Calculated properties

hexagonal Pr₂PdSi₃ in P6/mmm was studied in r²SCAN, where its volume of the conventional unit cell (Z = 2) equals 256.2 Å³ and its volume per atom equals 21.35 Å³.
Within GGA-PBE, tetragonal Zn₅Se₂Te₃ in I-4m2 is found to have a unit cell volume (20 atoms) of 541.7 Å³.
Within GGA-PBE, orthorhombic AgAu₂ in Cmcm is found to have a volume of the conventional unit cell of 214.3 Å³, a number of atoms in the cell of 12 and a volume per atom of 17.86 Å³.
monoclinic TiHf₂NbO₈ in Cm was studied in r²SCAN, where its volume of the conventional unit cell (Z = 2) equals 314.1 Å³.
triclinic Zn₄CrSn₃P₁₆O₄₈ in P1 was studied in r²SCAN, where its unit cell volume (72 atoms) equals 945.4 Å³.
Within r²SCAN, triclinic Pr₁₇Dy₆InO₃₆ in P1 is found to have a conventional cell volume of 1010 Å³ and a number of formula units Z of 1.
orthorhombic Pb₂SeS₃ in Pmc2₁ was studied in PET-MAD-S 1.6 (machine-learned potential), where its unit cell volume (12 atoms) equals 297.6 Å³.
tetragonal GeSi₃ in P-4m2 was studied in GGA-PBEsol, where its volume of the conventional unit cell equals 82.56 Å³ and its number of atoms in the cell equals 4.
Within r²SCAN+rVV10, rhombohedral Bi₂Sn₃I₆ in R-3m is found to have a unit cell volume (hexagonal axes, Z = 3) of 1318 Å³ and a volume per atom of 39.94 Å³.
Within r²SCAN, hexagonal Hf₃RuAl₃Ge₂ in P-62m is found to have a unit cell volume (Z = 1) of 152.3 Å³ and a volume per atom of 16.92 Å³.
Within r²SCAN, orthorhombic Ga₂AlN₃ in Immm is found to have a conventional cell volume (12 atoms) of 108.4 Å³.
monoclinic TaTiNi₁₀ in C2/m was studied in EAM (force field), where its unit-cell volume equals 279.7 Å³, its number of atoms in the cell equals 24 and its volume per atom equals 11.66 Å³.
Within r²SCAN+D3(BJ), TiTa2NbS8 in P2/m is found to have a volume of the unit cell of 231.3 Å³ and a number of atoms in the cell of 12.
LaBiO2Te in Fmm2 was studied in r²SCAN, where its unit-cell volume equals 426.2 Å³ and its number of atoms in the cell equals 20.
cubic RuPt₁₅Si₈ in F-43m was studied in GGA-PBEsol, where its unit cell volume equals 1452 Å³ and its number of atoms in the cell equals 96.
Within r²SCAN, hexagonal Hf₂W₃C₅ in P6₃/mmc is found to have a conventional cell volume (20 atoms) of 222.2 Å³.
Within GGA-PBEsol, fluorite-type PtGa2 in Fm-3m is found to have a unit cell volume (12 atoms) of 209.0 Å³ and a volume per atom of 17.42 Å³.
Within r²SCAN+SOC, monoclinic Ti₂Ta₂C₃ in C2/m is found to have a conventional cell volume of 168.4 Å³ and a number of atoms in the cell of 14.
trigonal InAuSb₂ in P3m1 was studied in PET-OMAD-S (machine-learned potential), where its unit cell volume equals 124.3 Å³ and its number of formula units Z equals 1.
monoclinic Sc₃In₂YN₆ in P2/m was studied in LDA, where its volume of the unit cell (Z = 1) equals 142.0 Å³.
L12 Pt₃Cd was studied in r²SCAN+rVV10, where its volume of the unit cell (Z = 1) equals 63.97 Å³ and its volume per atom equals 15.99 Å³.
Within GGA-PBEsol, monoclinic cadmium metaniobate (CdNb₂O₆) in C2/m is found to have a volume of the conventional unit cell of 236.3 Å³ and a number of atoms in the cell of 18.
Within r²SCAN+rVV10, Rb7Ag3W2O8 in Cm is found to have a unit cell volume of 1150 Å³ and a number of atoms in the cell of 40.
orthorhombic Mn₂FeNi₃ in Pmmm was studied in PET-OMat-S (machine-learned potential), where its unit cell volume equals 71.34 Å³ and its number of formula units Z equals 1.